Gd<sub>3</sub>SbO<sub>7</sub> (Cmcm) was studied in DFT-r2SCAN, where its isochoric heat capacity (50 K) equals 43 J/(mol K), its isochoric heat capacity (100 K) equals 100 J/(mol K), its isochoric heat capacity (200 K) equals 178 J/(mol K), its isochoric heat capacity (298 K) equals 218 J/(mol K), its isochoric heat capacity (600 K) equals 257 J/(mol K) and its isochoric heat capacity (1000 K) equals 267 J/(mol K).
Within PBEsol+DMFT, molybdenum monoarsenide (MoAs) (P-6m2) is found to have an electronic heat capacity coefficient γ of 2.396 mJ/(mol K²).
CuLiO<sub>2</sub> (Fd-3m) was studied in harmonic phonons (r²SCAN+U, with PBEsol+U's Born charges), where its ratio of the lowest phonon gap's upper edge to its lower (1 if there is no gap) by r2SCAN+U equals 1, its zero-point energy by r2SCAN+U equals 67.2 meV per atom, its vibrational entropy at 298 K by r2SCAN+U equals 63.6 J/(mol K), its harmonic heat capacity at 298 K by r2SCAN+U equals 77.2 J/(mol K) and its harmonic heat capacity per volume at 298 K by r2SCAN+U equals 3.74 MJ/(m³·K).
Within r²SCAN+rVV10, a-Al<sub>27.3</sub>P<sub>9.1</sub>O<sub>63.6</sub> (remark: a learned potential made the glass) is found to have a vibrational entropy at 300 K of 1.64 k_B per atom and a zero-point energy of 97.3 meV/atom.
Within DFT-r2SCAN, AlCr<sub>8</sub>Nb<sub>2</sub>Hf (R3m) is found to have an energy above hull of 212 meV/atom, a cohesive energy of 4.10 eV/atom, a states at Fermi level of 0.60 per eV per atom, an unenhanced Sommerfeld coefficient of 16.9 mJ/(mol K²), a density of 8.17 g/cm³ and a formation energy with spin-orbit coupling of 0.119 eV/atom.
Within r²SCAN+rVV10, Bi<sub>4</sub>La<sub>3</sub>Ca (Pm-3m) is found to have an energy above hull of 65 meV/atom, a cohesive energy of 4.28 eV/atom, a states at Fermi level of 0.57 per eV per atom, an unenhanced Sommerfeld coefficient of 10.80 mJ/(mol K²), a density of 7.48 g/cm³ and a formation energy with spin-orbit coupling of -1.173 eV/atom.
AuNb<sub>5</sub>Ta<sub>6</sub> (Immm) was studied in DFT-r2SCAN, where its energy above hull equals 35 meV/atom, its cohesive energy equals 6.97 eV/atom, its states at Fermi level equals 1.00 per eV per atom, its unenhanced Sommerfeld coefficient equals 28.2 mJ/(mol K²), its density equals 13.48 g/cm³ and its formation energy with spin-orbit coupling equals -0.037 eV/atom.
Co<sub>3</sub>CaAs<sub>2</sub> (C2/m) was studied in DFT-r2SCAN, where its energy above hull equals 82 meV/atom, its cohesive energy equals 4.08 eV/atom, its states at Fermi level equals 0.49 per eV per atom, its unenhanced Sommerfeld coefficient equals 6.96 mJ/(mol K²) and its density equals 6.51 g/cm³.